First-principles data

BaIn2RhZn (space group P4/mmm); DFT-r2SCAN; bulk modulus K 64 GPa
O9Ti4V2 (space group Cc); r²SCAN+U; bulk modulus K 197 GPa
Co2PdPt9 (space group P4/mmm); DFT-r2SCAN; Co 3d PDOS per atom integrated over occupied states 7.5; occupied Co 3d band centre relative to EF -2.79 eV; Pd 4d PDOS per atom integrated over occupied states 9.2; occupied Pd 4d band centre relative to EF -2.80 eV; Pt 5d PDOS per atom integrated over occupied states 9.0; occupied Pt 5d band centre relative to EF -3.52 eV
NpPb2Rb3S6 (space group C2/m); r²SCAN+rVV10; closest Np–S contact distance 2.64 Å; closest Pb–S contact distance 2.95 Å; closest Rb–S contact distance 3.24 Å
AgI4MnNa (space group I-4); r²SCAN+U+rVV10 shifted to the HSE06 gap; long-wavelength refractive index 1.94; electronic dielectric constant 3.76; index of refraction n for 589 nm light 2.00; Δn (long-wavelength limit) 0.010; double refraction for 589 nm light 0.009; Abbe number Vd 20
cubic Dy2O3, B_{O}; DFT-HSE06 (remark: further charges may be stable; 4f levels left out); E(-1/-3) - E_VBM 5.33 eV; E_CBM - E(-1/-3) 0.15 eV
byströmite (MgO6Sb2), at a temperature of 300 K; DFT-r2SCAN; a-axis lattice thermal conductivity 28 W/(m K); b-axis lattice thermal conductivity 28 W/(m K); lattice thermal conductivity along the c axis 33 W/(m K)
CCaCl2EuN2 (space group Cm); DFT-r2SCAN; energy above the ground-state hull 6 meV/atom; cohesive energy per atom 5.20 eV per atom; calculated density 3.70 g/cc
Ag2AlInPd2Zr2 (space group P-4m2), neutral Al_{In}, relative to the pure elements, supercell of 32 atoms; DFT-r2SCAN; E_f -0.1 eV
Ge7Si9 (space group Pm); DFT-r2SCAN; electron effective mass m* 0.41 m0
Na5O4Tl (space group Pbca); DFT-r2SCAN; mean atomic volume 15 Å³/atom
Ni3ScTi2 (space group P4/mmm); DFT-r2SCAN; slope of ln(magnetic moment) vs. ln(volume) 1.48; B 145 GPa
Al4NiRu3 (space group Pmmm), Co_{Ni}, 1 in every 4 substituted; MGGAC; D(E) averaged from about 0.4 eV below to about 0.4 eV above EF 0.558 states/eV per atom
wurtzite AlN (space group P63mc), V_{N}-O_{N} complex; DFT-r2SCAN; complex binding energy (positive means attraction) for O_{N}⁺¹ + V_{N}⁺¹ → (O_{N}-V_{N})⁺² -0.53 eV; complex binding energy (positive means attraction) for O_{N}⁺¹ + V_{N}⁰ → (O_{N}-V_{N})⁺¹ 0.22 eV; complex binding energy (positive means attraction) for O_{N}⁺¹ + V_{N}⁻¹ → (O_{N}-V_{N})⁰ 1.07 eV; complex binding energy (positive means attraction) for O_{N}⁰ + V_{N}⁻¹ → (O_{N}-V_{N})⁻¹ 1.75 eV; complex binding energy (positive means attraction) for O_{N}⁻¹ + V_{N}⁻¹ → (O_{N}-V_{N})⁻² 1.59 eV
cubic Bi4Ge3O12 (100) deposited on cubic Rb2TeCl6 (100); r²SCAN+rVV10; minimum atom–atom distance between film and substrate 2.00 Å
HfO2 (space group Pca21), W_{Hf}; r²SCAN with HSE06 band edges (remark: further charges may be stable); E(+2/+1) - E_VBM 2.96 eV; E_CBM - E(+2/+1) 3.13 eV; E(+1/0) - E_VBM 3.29 eV; donor ionization energy (+1/0) 2.79 eV; acceptor ionization energy (0/-1) 4.65 eV